First-principles data

Ba2TiO3(TeO3) (space group R3m), wavelength: 1550 / at 1550 nm, r2SCAN carried to HSE06's gap by Miller's rule / maximum phase-matched d_eff at 1550 nm 4.42 pm/V / nonlinear optical figure of merit d²/n³ for phase matching at 1550 nm 1.93 pm²/V² / powder SHG coefficient at 1550 nm 9.35 pm/V / NLO coefficient d at 1550 nm for parallel fundamental and second-harmonic polarizations in the optimum orientation 14.77 pm/V